{"compound": "anti-bixbyite Cd₃N₂", "system": "spin-paired calculation", "method": "r²SCAN+rVV10", "density [g/cm³]": 7.71, "cohesive energy [eV/atom]": 2.33, "states at Fermi level [per eV per atom]": 0.02, "expt.": "Cd3N2 (Ia-3): density 7.67 g/cm³"}
{"compound": "Y3AgCd3Ga2", "space_group": "P-62m", "method": "r²SCAN", "colour CIELAB (L*)": 78, "colour CIELAB (a*)": -1, "colour CIELAB (b*)": 0.00, "colour CIELAB (C*)": 1}